Calculated properties

- I4/mcm W5Si3(110) on P6422 TaSi2(10-10): r2SCAN+rVV10 separation work 3.83 J/m2, shortest nearest-neighbor distance across the interface 2.41 Å, interfacial contact potential 0.92 eV
- Sc3Ag4Al2 (space group C2/m): r²SCAN elastic constant C11 139 GPa, elastic constant C12 71.6 GPa, elastic constant C13 60.3 GPa, elastic constant C22 178 GPa, elastic constant C23 63.7 GPa, elastic constant C33 123 GPa